Computed values

Crystal	Symmetry	Case	Method	Calculated band gap [eV]
monoclinic TlReBr6	C2/c, no. 15	-	HSE	0.00
ZnPdF6	R-3	-	HSE	3.87
monoclinic C6H16AuBF4N4	C2/c, no. 15	-	HSE	2.87
cubic InGeSb	P213, no. 198	on the lattice of AuGeSb	GGA-PBEsol	0.00
monoclinic Sr4SbNBr2	P21/m, no. 11	-	HSE	1.04
rhombohedral MnCo4In3	R-3m, no. 166	+1.5% biaxial strain in the (0001) plane, other dimensions held	PBEsol+DMFT	0.00
CsNaMg2Sb2	P-3m1	on the lattice of CsNaCd2Sb2	vdW-DF3-opt2	1.02
tetragonal Ag2CdO4	I41/a, no. 88	-	GW (G₀W₀@r2SCAN)	1.82
monoclinic Y6BiSb2As3	C2/m, no. 12	-	HSE	0.00
monoclinic Pb6S5Te	C2/m, no. 12	(010)-oriented surface, 12.8 Å film	HSE	1.75
trigonal KTlO2	P-3m1, no. 164	on the lattice of KInO2	HSE	2.42
monoclinic MgCd2BiClI2	Pm, no. 6	-	DD-r2SCANH	1.17